PdCo3Fe3 [I4mm] / PET-OMat-S (machine-learned potential) / unit cell volume (14 atoms) 168.8 Å³
RuLu2Ca [P4/mmm] / optB88-vdW / unit cell volume (4 atoms) 104.4 Å³ / volume per atom 26.10 Å³
Ti4C3Sb [C2/m] / PET-MAD-S 1.6 (machine-learned potential) / cell volume 201.1 Å³ / number of atoms in the cell 16 / volume per atom 12.57 Å³
bytízite (Cu3SbSe3) / HSE06+D3 / unit cell volume (28 atoms) 548.5 Å³
ScGe2SbS5 [P3m1] / rVV10 / unit-cell volume 199.9 Å³ / number of atoms in the cell 9
Hf2PbBaO6 [Pmm2] / MACE-MPA-0 (machine-learned potential) / volume of the conventional unit cell 147.6 Å³ / number of formula units Z 1
PtNiSi2 [Pmn2_1] / HISS+SOC / cell volume V (Z = 2) 106.0 Å³ / volume per atom 13.25 Å³
MgK2GeSe3S [Cm] / PBEsol / cell volume V (16 atoms) 408.2 Å³